Calculated properties

Formula, Space group, Functional, Result
Pb3Bi(PO4)3, Cc, r²SCAN, volume of the conventional unit cell 1129 Å³; number of atoms in the cell 76
W2NbGe2Si4, C2/m, PET-OMAD-S (machine-learned potential), volume of the conventional unit cell 255.7 Å³; number of formula units Z 2
rhombohedral Mg₇NiMn₆O₁₄, "R3̄, rhombohedral", r2SCAN+U, "volume of the conventional unit cell (hexagonal axes, Z = 3) 841.7 Å³"
monoclinic CuAg₂InP₂O₈, "C2/m, monoclinic", r²SCAN, volume of the conventional unit cell (Z = 2) 341.8 Å³